First-principles data

crystal & symmetry & functional & result \\
\hline
La$_3$BiS$_6$ & R$\bar{3}$, rhombohedral & PBEsol, with HSE06's band energies & weighted hole mobility μ(m*$_{DOS}$/m$_e$)^(3/2) 32 cm²/(V s); μ$_h$ ⊥ c (tetragonal, trigonal or hexagonal) 6 cm²/(V s) \\
BeSiSb$_2$ & I$\bar{4}$2d, tetragonal & PBEsol, with HSE06's band energies & weighted hole mobility μ(m*$_{DOS}$/m$_e$)^(3/2) 400 cm²/(V s); μ$_h$ ⊥ c (tetragonal, trigonal or hexagonal) 1600 cm²/(V s); electron mobility along the c axis of a tetragonal, trigonal or hexagonal crystal 410 cm²/(V s); ambipolar mobility 904 cm²/(V s) \\
CsKAg$_2$Te$_2$ & P$\bar{3}$m1, trigonal & PBEsol, with HSE06's band energies & weighted hole mobility μ(m*$_{DOS}$/m$_e$)^(3/2) 52 cm²/(V s); μ$_h$ ⊥ c (tetragonal, trigonal or hexagonal) 340 cm²/(V s) \\